Q: What does r2SCAN+rVV10 give for Fm-3m Cu(111) on Cm ScAl3N4(010) [wurtzite (11-20)] (remark: this method failed a lab check: work of separation)?
A: The interface separation energy is 1.62 J m⁻².